Calculations on 3R-WSe2 (space group R3m) with r²SCAN+rVV10 yield a V_zz at the W nucleus of -17.2 ×10²¹ V/m² and an electric field gradient asymmetry η at the tungsten nucleus of 0.00.